First-principles data

With PBEsol, we obtain for BaLaNiAsO6 (space group Cm) a mass density of 7.074 g/cm³, a ⟨d_NN⟩ of 2.018 angstrom, a length of lattice vector a of 9.523 angstrom, a length of lattice vector b of 5.508 angstrom, a c-axis length of 5.558 angstrom and a conventional unit cell angle β of 125.5 deg. With r2SCAN, we obtain for Gd2Ti2O5S2 (space group I4/mmm) a mass density of 5.54 g/cm³, a ΔE vs. competing phases of -42 meV/atom and a cohesive energy (E_coh) of 6.58 eV atom⁻¹. Calculations on YBeAlO4 (space group Pnma) with r2SCAN yield a mass density of 4.29 g/cm³ and a cohesive energy (E_coh) of 6.66 eV atom⁻¹. With r2SCAN+U, we obtain for CaNiScO4 (space group P21/c) a mass density of 4.36 g/cm³ and a ΔE vs. competing phases of 51 meV/atom. Calculations on Er2SeS2 (space group Immm) with HSE06+D3 yield a mass density of 6.24 g/cm³ and a ΔE vs. competing phases of 60 meV/atom. Calculations on amorphous S-Se-Ge (24 at.% Se and 5 at.% Ge, balance S) with r2SCAN+rVV10 (remark: a learned potential made the glass) yield a ρ of 2.65 g/cm³. With r2SCAN, we obtain for Mn2Ru2Al (space group I4/mmm) a mass density of 8.30 g/cm³, a cohesive energy (E_coh) of 4.89 eV atom⁻¹ and a DOS at E_F of 0.558 per eV per atom. With r2SCAN, we obtain for GaTiO3F (space group P4/m) a mass density of 3.98 g/cm³ and a cohesive energy (E_coh) of 5.57 eV atom⁻¹. Calculations on Mn3Co8Si5 (space group Pm-3m) with r2SCAN yield a mass density of 7.47 g/cm³, a ΔE vs. competing phases of 5 meV/atom, a cohesive energy (E_coh) of 4.89 eV atom⁻¹ and a DOS at E_F of 0.19 per eV per atom. Calculations on CrHf3N5 (space group C2/m) with r2SCAN yield a mass density of 10.83 g/cm³, a ΔE vs. competing phases of 11 meV/atom and a cohesive energy (E_coh) of 6.81 eV atom⁻¹. With r2SCAN, we obtain for B3O3N (space group Pmc21) a mass density of 3.36 g/cm³, a ΔE vs. competing phases of 124 meV/atom and a cohesive energy (E_coh) of 6.64 eV atom⁻¹. Calculations on La3ZnO (space group Cmcm) with r2SCAN+rVV10 yield a mass density of 6.69 g/cm³, a ΔE vs. competing phases of 37 meV/atom, a cohesive energy (E_coh) of 4.80 eV atom⁻¹ and a DOS at E_F of 0.66 per eV per atom. With r2SCAN, we obtain for Cu4MnSe4 (space group P-43m) a mass density of 5.94 g/cm³, a ΔE vs. competing phases of 23 meV/atom, a cohesive energy (E_coh) of 3.55 eV atom⁻¹ and a DOS at E_F of 0.38 per eV per atom. With r2SCAN, we obtain for K3Ba4Mn12Ga4As16 (space group P-3m1) a mass density of 4.80 g/cm³, a ΔE vs. competing phases of 79 meV/atom, a cohesive energy (E_coh) of 3.44 eV atom⁻¹ and a DOS at E_F of 0.09 per eV per atom. Calculations on InTiF5 (space group Immm) with r2SCAN+U (remark: elastically unstable) yield a mass density of 3.19 g/cm³. With r2SCAN, we obtain for TaSi (space group I41md) a mass density of 10.26 g/cm³, a ⟨d_NN⟩ of 2.571 angstrom, a length of lattice vector a of 3.398 angstrom, a c-axis length of 11.72 angstrom and a mean bond length between the Si site and its 6 nearest neighbours of 2.592 angstrom.